Computed values

According to PBEsol, BiCaCoLa2 [Imma] has a volume of the conventional unit cell (20 atoms) of 565.5 Å³.